Computed values

r2SCAN predicts that monoclinic strontium germanate (space group C2/c) has an E<sub>hull</sub> of 49 meV per atom, an atomization energy per atom of 5.31 eV atom⁻¹ and a ρ<sub>calc</sub> of 4.59 g/cc. In the lab, SrGeO3 (triclinic, P-1) shows a density of 4.47 g/cm³ (direct density measurement).